First-principles data

Compound	Symmetry	Method	W_adh with Ag(001) (DFT, r²SCAN) [J m-2]	r2SCAN interface energy with Ag(001) [J m-2]	r2SCAN wetting ratio with Ag(001)
GaLa₃O₆	Cmc2₁, No. 36	r2SCAN	0.44	1.43	0.22